formula; symmetry; case; method; lattice vibrational entropy at T = 300 K (SCPH, ML force field corrected to r2SCAN) [J/(mol K)]; lowest temperature of dynamical stability from SCPH with an r2SCAN-corrected MLIP [K]
suredaite (PbSnS3); -; temperature: 300; self-consistent phonons (a learned potential corrected by r2SCAN+rVV10, on DFT's structure as the potential relaxed it when warm); 174.5; 0.0
SrAlGeH; P3m1; temperature: 300; self-consistent phonons (a learned potential corrected by r2SCAN, on DFT's structure as the potential relaxed it when warm); 101.6; 0.0
CaZn2P2; P-3m1; temperature: 300; self-consistent phonons (a learned potential corrected by r2SCAN, on DFT's structure as the potential relaxed it when warm); 149.5; 0.0
RbMgSb; P4/nmm; temperature: 300; self-consistent phonons (a learned potential corrected by r2SCAN+rVV10, on DFT's structure as the potential relaxed it when warm); 124.8; 0.0